Computed values

NbCsF6 (R-3)
functional: PET-MAD-S 1.6 (machine-learned potential)
unit cell volume (hexagonal axes, Z = 3): 435.9 Å³

Fe2RuBe2Si3 (P4/mmm)
functional: r2SCAN
unit cell volume (8 atoms): 82.56 Å³

NiRhGe4 (C2/m)
functional: PBEsol
unit cell volume: 192.5 Å³
number of formula units Z: 2
volume per atom: 16.04 Å³

Si5As3H (P-3m1)
functional: r2SCAN
unit cell volume: 402.1 Å³
number of formula units Z: 2

cadmoselite (CdSe)
functional: PBE
unit cell volume: 119.0 Å³
number of formula units Z: 2
volume per atom: 29.76 Å³

InPtTe (Pbca)
functional: r2SCAN+rVV10
unit cell volume: 546.2 Å³
number of formula units Z: 8
volume per atom: 22.76 Å³

ZrCuSiAs-type LaZnAsO (P4/nmm)
functional: HSE06
unit cell volume: 153.1 Å³
number of atoms in the cell: 8

VZrCN (P4/mmm)
functional: r2SCAN
remark: doubtful
unit cell volume: 43.24 Å³
number of formula units Z: 1
volume per atom: 10.81 Å³